r2SCAN+rVV10 shifted to the HSE06 gap run on rhombohedral FrSbO3 (space group R-3) finished: onset of direct absorption at 1 per μm = 4.66 eV, computed onset above band gap = 0.48 eV, onset of direct absorption at 10 per μm = 5.30 eV, direct absorption at 589 nm = 0.00 per μm, efficiency of an ideal solar cell 0.5 μm thick by direct absorption = 0.0 %
r2SCAN shifted to the HSE06 gap run on orthorhombic Ho3GaS6 (space group Cmc21) (remark: 4f levels left out) finished: onset of direct absorption at 1 per μm = 3.31 eV, computed onset above band gap = 0.25 eV, onset of direct absorption at 10 per μm = 3.91 eV, direct absorption at 589 nm = 0.00 per μm, efficiency of an ideal solar cell 0.5 μm thick by direct absorption = 2.2 %
r2SCAN+rVV10 shifted to the HSE06 gap run on orthorhombic Gd3NpO4Br4 (space group Amm2) finished: onset of direct absorption at 1 per μm = 3.27 eV, computed onset above band gap = 0.09 eV, onset of direct absorption at 10 per μm = 6.30 eV, direct absorption at 589 nm = 0.00 per μm, efficiency of an ideal solar cell 0.5 μm thick by direct absorption = 2.3 %
r2SCAN+rVV10 shifted to the HSE06 gap run on orthorhombic KNaHgS2 (space group Cmme) finished: onset of direct absorption at 1 per μm = 3.58 eV, computed onset above band gap = 0.48 eV, onset of direct absorption at 10 per μm = 3.92 eV, direct absorption at 589 nm = 0.00 per μm, efficiency of an ideal solar cell 0.5 μm thick by direct absorption = 1.1 %
r2SCAN shifted to the HSE06 gap run on Ca4DyO(BO3)3 (space group Cm) (remark: 4f levels left out) finished: onset of direct absorption at 1 per μm = 6.93 eV, computed onset above band gap = 0.70 eV, onset of direct absorption at 10 per μm = 7.60 eV, direct absorption at 589 nm = 0.00 per μm, efficiency of an ideal solar cell 0.5 μm thick by direct absorption = 0.0 %
r2SCAN+rVV10 shifted to the HSE06 gap run on monoclinic In2PaBr6 (space group P21/c) finished: onset of direct absorption at 1 per μm = 4.18 eV, computed onset above band gap = 1.00 eV, onset of direct absorption at 10 per μm = 5.37 eV, direct absorption at 589 nm = 0.00 per μm, efficiency of an ideal solar cell 0.5 μm thick by direct absorption = 0.4 %
r2SCAN shifted to the HSE06 gap run on monoclinic ordered K0.5Li0.5BeF3 (space group C2/c) finished: onset of direct absorption at 1 per μm = 10.17 eV, computed onset above band gap = 0.09 eV, onset of direct absorption at 10 per μm = 11.09 eV, direct absorption at 589 nm = 0.00 per μm, efficiency of an ideal solar cell 0.5 μm thick by direct absorption = 0.0 %
r2SCAN shifted to the HSE06 gap run on orthorhombic CsSr4(BO3)3 (space group Ama2) finished: onset of direct absorption at 1 per μm = 6.91 eV, computed onset above band gap = 0.57 eV, onset of direct absorption at 10 per μm = 7.37 eV, direct absorption at 589 nm = 0.00 per μm, efficiency of an ideal solar cell 0.5 μm thick by direct absorption = 0.0 %
r2SCAN shifted to the HSE06 gap run on monoclinic LaMoBO6 (space group P21) finished: onset of direct absorption at 1 per μm = 5.38 eV, computed onset above band gap = 0.27 eV, onset of direct absorption at 10 per μm = 5.55 eV, direct absorption at 589 nm = 0.00 per μm, efficiency of an ideal solar cell 0.5 μm thick by direct absorption = 0.0 %
r2SCAN shifted to the HSE06 gap+SOC run on triclinic Na2Li8U11W2O44 (space group P-1) finished: onset of direct absorption at 1 per μm = 3.39 eV, computed onset above band gap = 0.45 eV, onset of direct absorption at 10 per μm = 4.05 eV, direct absorption at 589 nm = 0.00 per μm, efficiency of an ideal solar cell 0.5 μm thick by direct absorption = 2.1 %
r2SCAN+rVV10 shifted to the HSE06 gap run on orthorhombic ordered Cs0.8Rb0.2Cl (space group Immm) finished: onset of direct absorption at 1 per μm = 6.30 eV, computed onset above band gap = 0.06 eV, onset of direct absorption at 10 per μm = 6.77 eV, direct absorption at 589 nm = 0.00 per μm, efficiency of an ideal solar cell 0.5 μm thick by direct absorption = 0.0 %
r2SCAN shifted to the HSE06 gap run on Rb3Ba2NpO6 (space group C2/m) finished: onset of direct absorption at 1 per μm = 3.04 eV, computed onset above band gap = 0.12 eV, onset of direct absorption at 10 per μm = 5.28 eV, direct absorption at 589 nm = 0.00 per μm, efficiency of an ideal solar cell 0.5 μm thick by direct absorption = 2.5 %
r2SCAN shifted to the HSE06 gap run on BaAgB3S6 (space group Cc) finished: onset of direct absorption at 1 per μm = 3.43 eV, computed onset above band gap = 0.10 eV, onset of direct absorption at 10 per μm = 3.63 eV, direct absorption at 589 nm = 0.00 per μm, efficiency of an ideal solar cell 0.5 μm thick by direct absorption = 1.5 %
r2SCAN+U shifted to the HSE06 gap run on rhombohedral Li2CaNiF6 (space group R3) finished: onset of direct absorption at 1 per μm = 6.66 eV, computed onset above band gap = 0.06 eV, onset of direct absorption at 10 per μm = 8.19 eV, direct absorption at 589 nm = 0.00 per μm, efficiency of an ideal solar cell 0.5 μm thick by direct absorption = 0.0 %
r2SCAN+rVV10 shifted to the HSE06 gap run on monoclinic Hg3HfS2Cl6 (space group P21/c) finished: onset of direct absorption at 1 per μm = 4.29 eV, computed onset above band gap = 0.26 eV, onset of direct absorption at 10 per μm = 4.62 eV, direct absorption at 589 nm = 0.00 per μm, efficiency of an ideal solar cell 0.5 μm thick by direct absorption = 0.0 %
r2SCAN shifted to the HSE06 gap run on orthorhombic Sr3Ga2O5Cl2 (space group P212121) finished: onset of direct absorption at 1 per μm = 5.31 eV, computed onset above band gap = 0.06 eV, onset of direct absorption at 10 per μm = 6.11 eV, direct absorption at 589 nm = 0.00 per μm, efficiency of an ideal solar cell 0.5 μm thick by direct absorption = 0.0 %
r2SCAN shifted to the HSE06 gap run on monoclinic LaVO2(IO3)4·H2O (space group P21) finished: onset of direct absorption at 1 per μm = 4.45 eV, computed onset above band gap = 0.05 eV, onset of direct absorption at 10 per μm = 4.82 eV, direct absorption at 589 nm = 0.00 per μm, efficiency of an ideal solar cell 0.5 μm thick by direct absorption = 0.0 %
r2SCAN shifted to the HSE06 gap run on BaBe2Ge2O7 (space group Pmn21) finished: onset of direct absorption at 1 per μm = 6.32 eV, computed onset above band gap = 0.24 eV, onset of direct absorption at 10 per μm = 6.84 eV, direct absorption at 589 nm = 0.00 per μm, efficiency of an ideal solar cell 0.5 μm thick by direct absorption = 0.0 %
r2SCAN shifted to the HSE06 gap run on monoclinic SrBON (space group P21/c) finished: onset of direct absorption at 1 per μm = 5.20 eV, computed onset above band gap = 0.43 eV, onset of direct absorption at 10 per μm = 5.53 eV, direct absorption at 589 nm = 0.00 per μm, efficiency of an ideal solar cell 0.5 μm thick by direct absorption = 0.0 %
r2SCAN+U+rVV10 shifted to the HSE06 gap run on rhombohedral KAg2CrCl6 (space group R3) finished: onset of direct absorption at 1 per μm = 2.98 eV, computed onset above band gap = 0.02 eV, onset of direct absorption at 10 per μm = 3.32 eV, direct absorption at 589 nm = 0.00 per μm, efficiency of an ideal solar cell 0.5 μm thick by direct absorption = 4.5 %
r2SCAN shifted to the HSE06 gap run on trigonal Pd2ZrO6 (space group P-31m) finished: onset of direct absorption at 1 per μm = 2.83 eV, computed onset above band gap = 0.02 eV, onset of direct absorption at 10 per μm = 2.97 eV, direct absorption at 589 nm = 0.00 per μm, efficiency of an ideal solar cell 0.5 μm thick by direct absorption = 6.6 %
r2SCAN shifted to the HSE06 gap run on orthorhombic Zn2GaTaN4 (space group Pmn21) finished: onset of direct absorption at 1 per μm = 4.25 eV, computed onset above band gap = 0.39 eV, onset of direct absorption at 10 per μm = 4.88 eV, direct absorption at 589 nm = 0.00 per μm, efficiency of an ideal solar cell 0.5 μm thick by direct absorption = 0.0 %
r2SCAN+rVV10 shifted to the HSE06 gap run on triclinic C11H15NO (space group P-1) finished: onset of direct absorption at 1 per μm = 5.24 eV, computed onset above band gap = 0.21 eV, onset of direct absorption at 10 per μm = 5.51 eV, direct absorption at 589 nm = 0.00 per μm, efficiency of an ideal solar cell 0.5 μm thick by direct absorption = 0.0 %
r2SCAN shifted to the HSE06 gap run on Bi2ZnB2O7 (space group Pba2) finished: onset of direct absorption at 1 per μm = 4.49 eV, computed onset above band gap = 0.77 eV, onset of direct absorption at 10 per μm = 5.05 eV, direct absorption at 589 nm = 0.00 per μm, efficiency of an ideal solar cell 0.5 μm thick by direct absorption = 0.0 %